Simulation summary

According to DFT (LDA), rock salt SnSb in No. 225 has a unit cell volume (Z = 4) of 219.5 Å³ and a volume per atom of 27.44 Å³.
At the DFT (PBEsol) level, HfNb3O8 in Cm shows a conventional cell volume of 318.9 Å³ and a number of formula units Z of 2.
According to DFT (PBE), Heusler ScNi2Sn has a volume of the unit cell (Z = 4) of 246.2 Å³ and a volume per atom of 15.39 Å³.
At the r²SCAN+rVV10 level, Ag6SbBr12 in R-3 shows a cell volume V (hexagonal axes, Z = 3) of 1581 Å³.
According to OFR2, NpAu2Ge2 in No. 139 (remark: not the ground state) has a conventional cell volume (10 atoms) of 196.1 Å³.
At the DFT (r2SCAN) level, YNiSb in F-43m shows a volume of the conventional unit cell (12 atoms) of 253.7 Å³ and a volume per atom of 21.14 Å³.
At the PET-MAD-S 1.6 (machine-learned potential) level, Sr4AlVO8 in No. 12 shows a unit cell volume (28 atoms) of 359.9 Å³.
According to DFT (r2SCAN), LaPt3 in No. 221 has a cell volume V of 74.84 Å³, a number of atoms in the cell of 4 and a volume per atom of 18.71 Å³.